ordered BaAuSb0.5As0.5 [P-6m2] by r2SCAN+rVV10 -> reflectivity for light of wavelength 450 nm 39 %, reflectivity for light of wavelength 550 nm 48 %, reflectivity for light of wavelength 633 nm 47 %, reflectivity for light of wavelength 650 nm 46 %
Y2Co3Ni [R-3m] by DFT (r2SCAN) -> reflectivity for light of wavelength 450 nm 56 %, reflectivity for light of wavelength 550 nm 54 %, reflectivity for light of wavelength 633 nm 56 %, reflectivity for light of wavelength 650 nm 57 %